First-principles data

Q: What does r²SCAN with independent particles and HSE06's gap, where absorption reaches 1 per μm give for 1T-HfS2 (remark: by direct transitions alone, 0.97 eV above the indirect gap)?
A: The photon energy at which absorption reaches 1 per μm is 2.81 eV.

Q: What does r²SCAN with independent particles and HSE06's gap, where absorption reaches 1 per μm give for orthorhombic InS [Pnnm] (remark: by direct transitions alone, 0.64 eV above the indirect gap)?
A: The photon energy at which absorption reaches 1 per μm is 2.40 eV.

Q: What does r²SCAN+rVV10 with independent particles and HSE06's gap, where absorption reaches 1 per μm give for rhombohedral ZnAlSbTe [R3m] (remark: 0.30 eV above the gap)?
A: The photon energy at which absorption reaches 1 per μm is 2.36 eV.

Q: What does r²SCAN with independent particles and HSE06's gap, where absorption reaches 1 per μm give for Ge2SiH2SeCl2 [P21/c]?
A: The photon energy at which absorption reaches 1 per μm is 1.87 eV.

Q: What does r²SCAN+U with independent particles and r²SCAN+U's gap, where absorption reaches 1 per μm give for monoclinic HfVO4 [P2/c] (remark: by direct transitions alone, 1.02 eV above the indirect gap)?
A: The photon energy at which absorption reaches 1 per μm is 2.20 eV.

Task: estimate the r²SCAN with independent particles and r²SCANh's gap, where absorption reaches 1 per μm result for rhombohedral NaLuO2 [R-3m] (gap: own, wavelength: 589, thickness: 500).
Answer: photon energy at which absorption reaches 1 per μm 5.42 eV

Task: estimate the r²SCAN+U with independent particles and r²SCAN+U's gap, where absorption reaches 1 per μm result for orthorhombic HoCuO3 [Pnma].
Answer: photon energy at which absorption reaches 1 per μm 0.55 eV

Task: estimate the r²SCAN+U with independent particles and r²SCAN+U's gap, where absorption reaches 1 per μm result for orthorhombic NbMoO4 [P2_12_12] (remark: by direct transitions alone, 0.28 eV above the indirect gap).
Answer: photon energy at which absorption reaches 1 per μm 1.77 eV

Q: What does r²SCAN+U with independent particles and r²SCAN+U's gap, where absorption reaches 1 per μm give for Ti3O5 [C2/m] (remark: 0.38 eV above the gap)?
A: The photon energy at which absorption reaches 1 per μm is 0.95 eV.